Task: estimate the r2SCAN result for CdIrAsO6 in P-31c.
Answer: energy above hull (E_hull) 49 meV/atom, atomization energy per atom 4.26 eV/atom, DOS at E_F 0.17 per eV per atom, Sommerfeld parameter γ from the bare DOS at E_F 3.69 mJ/(mol K²), crystal density 7.49 g/cc and formation enthalpy with spin-orbit coupling -1.151 eV/atom

Task: estimate the r2SCAN result for Sc2Rh5SnB2 in P4/mbm.
Answer: energy above hull (E_hull) 0.0 meV/atom, atomization energy per atom 5.99 eV/atom, DOS at E_F 0.20 per eV per atom, Sommerfeld parameter γ from the bare DOS at E_F 4.7 mJ/(mol K²), crystal density 8.96 g/cc and formation enthalpy with spin-orbit coupling -0.898 eV/atom

Q: What does PET-OMAD-S (machine-learned potential) give for pyrite-type germania (GeO2)?
A: The lowest ω_opt(Γ) (< 0 if imaginary) is 180.7 1/cm, the average linear thermal expansion coefficient at room temperature is 6.922 ×10⁻⁶ K⁻¹, the Gruneisen gamma at room temperature is 1.606, the isobaric heat capacity at room temperature is 53.10 J/(mol K) and the absolute entropy at 298.15 K is 42.72 J/(mol K).
Experimentally, GeO2 (amorphous) has a linear thermal expansion coefficient of 7.1 10⁻⁶/K. Experimentally, GeO2 (phase not stated) has a heat capacity of 52.1 J/(mol K) (298 K) and a standard entropy of 39.77 J/(mol K) (298 K). Experimentally, GeO2 (rutile, P42/mnm) has a Grüneisen parameter of 1.166 (293 K, thermal, from Hill average bulk modulus, ultrasonic pulse).

Q: What does PBEsol+DMFT give for Mg6Ni2Ag in P-3m1?
A: The Sommerfeld coefficient is 10.935 mJ/(mol K²).

Task: estimate the r2SCAN result for Zr5InSb3 in P63/mcm.
Answer: energy above hull (E_hull) 6 meV/atom, atomization energy per atom 5.02 eV/atom, DOS at E_F 0.39 per eV per atom, Sommerfeld parameter γ from the bare DOS at E_F 8.37 mJ/(mol K²), crystal density 7.87 g/cc and formation enthalpy with spin-orbit coupling -0.750 eV/atom

Q: What does r2SCAN give for Pd5Te in C2/m?
A: The energy above hull (E_hull) is 21 meV/atom, the atomization energy per atom is 3.98 eV/atom, the DOS at E_F is 0.67 per eV per atom, the Sommerfeld parameter γ from the bare DOS at E_F is 9.48 mJ/(mol K²), the crystal density is 11.3 g/cc and the formation enthalpy with spin-orbit coupling is -0.178 eV/atom.

Q: What does r2SCAN give for FeRu3Si2 in P4/mmm?
A: The energy above hull (E_hull) is 57 meV/atom, the atomization energy per atom is 5.96 eV/atom, the DOS at E_F is 0.31 per eV per atom, the Sommerfeld parameter γ from the bare DOS at E_F is 4.38 mJ/(mol K²) and the crystal density is 9.11 g/cc.

Task: estimate the PBEsol+DMFT result for Fe2InB2 in Cmmm (remark: not the ground state).
Answer: Sommerfeld coefficient 27.785 mJ/(mol K²)

Q: What does PBEsol+DMFT give for Co2PtNi2Al5 in P4/mmm?
A: The Sommerfeld coefficient is 11.70 mJ/(mol K²).

Q: What does r2SCAN give for LaAuIn6 in P4/mmm?
A: The energy above hull (E_hull) is 63 meV/atom, the atomization energy per atom is 3.08 eV/atom, the DOS at E_F is 0.26 per eV per atom, the Sommerfeld parameter γ from the bare DOS at E_F is 4.88 mJ/(mol K²), the crystal density is 8.12 g/cc and the formation enthalpy with spin-orbit coupling is -0.366 eV/atom.

Task: estimate the r2SCAN result for CrCo2Ni in R-3m.
Answer: energy above hull (E_hull) 131 meV/atom, atomization energy per atom 4.28 eV/atom, DOS at E_F 0.85 per eV per atom, Sommerfeld parameter γ from the bare DOS at E_F 8.04 mJ/(mol K²) and crystal density 8.56 g/cc

Task: estimate the r²SCAN+U result for NiPtO4 in Cmmm.
Answer: C_V,m at 50 K 12.0 J/(mol K), C_V,m at 100 K 40.2 J/(mol K), C_V,m at 200 K 83.4 J/(mol K), C_V,m at 298 K 108.6 J/(mol K), C_V,m at 600 K 136.8 J/(mol K) and C_V,m at 1000 K 144.6 J/(mol K)

Q: What does r²SCAN+D4, harmonic give for GeS2 (germanium disulfide) in P42/nmc?
A: The ratio of the frequencies just above and just below the lowest phonon gap in r2SCAN (1 for a gapless spectrum) is 1.35, the zero-point vibrational energy (ZPVE) from the r2SCAN meta-GGA is 44.9 meV/atom and the S_vib(298 K, r2SCAN) is 81.9 J/(mol K).
Experimentally, GeS2 (orthorhombic, Fdd2) has a standard entropy of 87.4 J/(mol K) (298 K).

Q: What does r2SCAN give for Mg2AgAu4Al in R-3m?
A: The energy above hull (E_hull) is 1 meV/atom, the atomization energy per atom is 3.39 eV/atom, the DOS at E_F is 0.25 per eV per atom, the Sommerfeld parameter γ from the bare DOS at E_F is 4.80 mJ/(mol K²), the crystal density is 11.83 g/cc and the formation enthalpy with spin-orbit coupling is -0.453 eV/atom.

Q: What does PBEsol+DMFT give for Co5Ni3Cu2 in Amm2?
A: The Sommerfeld coefficient is 189.6 mJ/(mol K²).

Task: estimate the r2SCAN result for CaGa3(BO3)4 in R32.
Answer: energy above hull (E_hull) 62 meV/atom, atomization energy per atom 5.88 eV/atom, DOS at E_F 0.20 per eV per atom, Sommerfeld parameter γ from the bare DOS at E_F 9.6 mJ/(mol K²) and crystal density 4.14 g/cc